Simulation summary

When KLaHf2O6 (space group Amm2) is calculated with HSE06, the calculated minimum direct energy gap is 5.343 eV.
We ran PBE on Na3VS4 (space group I-43m) and found that its net magnetization is 0.0 Bohr magnetons per atom.